We ran r²SCAN on CdPd12Zr3 (P4/mmm) and found that its volume of the conventional unit cell is 256.0 Å³, its number of atoms in the cell is 16 and its volume per atom is 16.00 Å³.